At the HSE06+SOC level, Ba2Ca2Sb2O in I4/mmm, no. 139 shows a undoped carriers of each sign (600 K) of 1.4e+16 per cm³ and a undoped carriers of each sign (900 K) of 2.9e+17 per cm³.
At the r2SCAN+SOC level, antiperovskite Ca3BiN (remark: The undoped crystal's own electrons and holes change the coefficient by 10 μV/K or more up to 10¹⁸ per cm³ at 600 K and up to 10¹⁹ at 900 K, and the second set's often at heavier doping and lower temperature too. Those values hang on the gap, and on giving electrons and holes the same relaxation time. r2SCAN usually makes a gap too narrow. HSE06 gives these bands a gap of 0.63 eV) shows a undoped carriers of each sign (300 K) of 2.5e+15 per cm³, a undoped carriers of each sign (600 K) of 3.7e+17 per cm³ and a undoped carriers of each sign (900 K) of 2.7e+18 per cm³.
According to r2SCAN+SOC, ordered Sn0.8Ge0.2Se in I4, no. 79 (remark: The undoped crystal's own electrons and holes change the coefficient by 10 μV/K or more up to 10¹⁹ per cm³ at 600 K and up to 10²⁰ at 900 K, and the second set's often at heavier doping and lower temperature too. Those values hang on the gap, and on giving electrons and holes the same relaxation time. r2SCAN usually makes a gap too narrow. HSE06 gives these bands a gap of 0.34 eV) has a undoped carriers of each sign (300 K) of 7.4e+16 per cm³, a undoped carriers of each sign (600 K) of 3.2e+18 per cm³ and a undoped carriers of each sign (900 K) of 1.7e+19 per cm³.
According to r2SCAN+SOC, ZnSnAsP in Cc, no. 9 (remark: The undoped crystal's own electrons and holes change the coefficient by 10 μV/K or more up to 10¹⁸ per cm³ at 900 K, and the second set's often at heavier doping and lower temperature too. Those values hang on the gap, and on giving electrons and holes the same relaxation time. r2SCAN usually makes a gap too narrow. HSE06 gives these bands a gap of 1.14 eV) has a undoped carriers of each sign (600 K) of 7e+15 per cm³ and a undoped carriers of each sign (900 K) of 1.8e+17 per cm³.
According to r2SCAN+SOC, Sr4PtTi3O12 in P4/m, no. 83 (remark: The undoped crystal's own electrons and holes change the coefficient by 10 μV/K or more up to 10¹⁸ per cm³ at 900 K, and the second set's often at heavier doping and lower temperature too. Those values hang on the gap, and on giving electrons and holes the same relaxation time. r2SCAN usually makes a gap too narrow. HSE06 gives these bands a gap of 2.66 eV) has a undoped carriers of each sign (900 K) of 3.2e+16 per cm³.
According to HSE06+SOC, MgAuO2 in Cmmm, no. 65 has a undoped carriers of each sign (300 K) of 4.7e+16 per cm³, a undoped carriers of each sign (600 K) of 4.7e+18 per cm³ and a undoped carriers of each sign (900 K) of 2.7e+19 per cm³.
At the r2SCAN+SOC level, AgPSe3 in C2/m, no. 12 (remark: The undoped crystal's own electrons and holes change the coefficient by 10 μV/K or more up to 10¹⁹ per cm³ at 900 K, and the second set's often at heavier doping and lower temperature too. Those values hang on the gap, and on giving electrons and holes the same relaxation time. r2SCAN usually makes a gap too narrow. HSE06 gives these bands a gap of 1.53 eV) shows a undoped carriers of each sign (600 K) of 1.9e+16 per cm³ and a undoped carriers of each sign (900 K) of 9.8e+17 per cm³.
According to HSE06+SOC, SrYCuTe2Se in Cmcm has a undoped carriers of each sign (600 K) of 6.2e+14 per cm³ and a undoped carriers of each sign (900 K) of 4.6e+16 per cm³.
According to r2SCAN+SOC, Ga8BiAs7 in F-43m, no. 216 (remark: The undoped crystal's own electrons and holes change the coefficient by 10 μV/K or more up to 10¹⁹ per cm³ at 300 K, up to 10¹⁹ at 600 K and up to 10²⁰ at 900 K, and the second set's often at heavier doping and lower temperature too. Those values, of which some even have their sign reversed, hang on the gap, and on giving electrons and holes the same relaxation time. r2SCAN can close a real gap) has a undoped carriers of each sign (300 K) of 5.5e+17 per cm³, a undoped carriers of each sign (600 K) of 2.4e+18 per cm³ and a undoped carriers of each sign (900 K) of 6.2e+18 per cm³.
According to r2SCAN+SOC, AgPS in Pnma, no. 62 (remark: The undoped crystal's own electrons and holes change the coefficient by 10 μV/K or more up to 10¹⁹ per cm³ at 600 K and up to 10²⁰ at 900 K, and the second set's often at heavier doping and lower temperature too. Those values, of which some even have their sign reversed, hang on the gap, and on giving electrons and holes the same relaxation time. r2SCAN usually makes a gap too narrow. HSE06 gives these bands a gap of 0.89 eV) has a undoped carriers of each sign (300 K) of 3.3e+16 per cm³, a undoped carriers of each sign (600 K) of 2.8e+18 per cm³ and a undoped carriers of each sign (900 K) of 1.6e+19 per cm³.
At the r2SCAN+SOC level, Ba2SiTe4 in P21/m, no. 11 shows a undoped carriers of each sign (600 K) of 2.6e+14 per cm³ and a undoped carriers of each sign (900 K) of 3.7e+16 per cm³.
According to HSE06+SOC, alpha-BaZn2As2 has a undoped carriers of each sign (600 K) of 2.1e+16 per cm³ and a undoped carriers of each sign (900 K) of 4.6e+17 per cm³.